According to WC, Ba$_{2}$SeH$_{2}$ in I4/mmm, #139 (-0.8% [100] uniaxial strain) has a calculated electronic band gap of 1.9 eV.
At the GGA-PBEsol level, Cu$_{2}$ZnGeSTe$_{3}$ in Cm, #8 (-2.4% biaxial strain parallel to (001)) shows an average DOS within approximately ±0.2 eV of the Fermi level of 0.088 states/eV per atom, a strain energy per atom of 6.671 meV per atom and a mean in-plane stress σ$_{∥}$ (positive = tensile) of -1.827 GPa.
According to HSE06 with spin–orbit coupling, holes in MgCd$_{3}$Te$_{4}$ in I$\bar{4}$2m, #121 has a S (900 K, doping 1e+18 cm⁻³) of 638 μV K⁻¹, a S (900 K, doping 1e+19 cm⁻³) of 440 μV K⁻¹, a S (900 K, doping 1e+20 cm⁻³) of 249 μV K⁻¹ and a S (900 K, doping 1e+21 cm⁻³) of 97 μV K⁻¹.
According to HSE06 with spin–orbit coupling, electron carriers in half-Heusler ScRhTe has a S (900 K, doping 1e+18 cm⁻³) of -532 μV K⁻¹, a S (900 K, doping 1e+19 cm⁻³) of -508 μV K⁻¹, a S (900 K, doping 1e+20 cm⁻³) of -314 μV K⁻¹ and a S (900 K, doping 1e+21 cm⁻³) of -140 μV K⁻¹.
At the rVV10 level, Pb3Zn2Se5 in R3m (+1% biaxial strain in the (0001) plane) shows a lowest optical-branch frequency at the BZ center (negative for an imaginary mode) of 18.52 cm-1.
According to r²SCAN, Ca$_{2}$Cu$_{3}$Ga in P6$_{3}$/mmc, #194 has an elastic stiffness constant C$_{11}$ of 120 GPa, an elastic stiffness constant C$_{12}$ of 43.7 GPa, an elastic stiffness constant C$_{13}$ of 43.7 GPa, an elastic stiffness constant C$_{33}$ of 128 GPa and an elastic stiffness constant C$_{44}$ of 32.2 GPa.
At the r²SCAN level, Sr$_{3}$In$_{2}$Si$_{2}$ in Immm, #71 shows a mean atomic volume of 30 Å³/atom.
According to GGA-PBEsol, Nb$_{3}$CrAl$_{2}$B$_{2}$ in P3m1, #156 has an average DOS within approximately ±0.2 eV of the Fermi level of 0.455 states/eV per atom.